With r2SCAN meta-GGA, we obtain for IrNi3 (#139) a d ln M/d ln V of 1.66 and a K of 243 GPa. With r2SCAN meta-GGA, we obtain for Sr2LaCu4O8 (Cmmm) a d ln M/d ln V of 0.70 and a K of 118 GPa. With r2SCAN meta-GGA, we obtain for Ti2Zr3Sc (#189) a d ln M/d ln V of 3.32 and a K of 84.5 GPa. Calculations on EuRu4Sb12 (Im-3) with r2SCAN meta-GGA yield a d ln M/d ln V of 0.44 and a K of 101 GPa. With r2SCAN meta-GGA, we obtain for Fe4NdSb12 skutterudite (remark: 4f moments left out) a d ln M/d ln V of 5.24 and a K of 76.0 GPa. With r2SCAN meta-GGA, we obtain for MnY2SrN4 (#63) a d ln M/d ln V of 0.47 and a K of 132 GPa. With r2SCAN meta-GGA, we obtain for Co8MgSc3 (#160) a d ln M/d ln V of 0.99 and a K of 131 GPa. With r2SCAN meta-GGA, we obtain for Co4As3S5 (R3) a d ln M/d ln V of 2.55 and a K of 132 GPa. Calculations on Sn3Ti10Sb3 (#189) with r2SCAN meta-GGA yield a d ln M/d ln V of 2.71 and a K of 115 GPa. Calculations on Fe2CoSe4 (#12) with r2SCAN meta-GGA yield a d ln M/d ln V of 0.22. With r2SCAN meta-GGA, we obtain for GdNb2O6 (P-1) a d ln M/d ln V of 0.04 and a K of 123 GPa. Calculations on Cd2EuP2 (#164) with r2SCAN meta-GGA yield a d ln M/d ln V of 0.01 and a K of 60.2 GPa. With r2SCAN meta-GGA, we obtain for YCu6O8 (Fm-3m) a d ln M/d ln V of 0.51 and a K of 144 GPa. Calculations on Hf2V3Mo (R-3m) with r2SCAN meta-GGA yield a d ln M/d ln V of 20.5 and a K of 154 GPa. With r2SCAN meta-GGA, we obtain for MnCuAu2 (Pmmn) a d ln M/d ln V of 0.25 and a K of 134 GPa. Calculations on NiCu3F6 (#2) with r²SCAN+U yield a d ln M/d ln V of -0.02 and a K of 23.9 GPa.